r2SCAN gives Ni3VSe3S (R3m) a net moment of 0.36 μB/atom.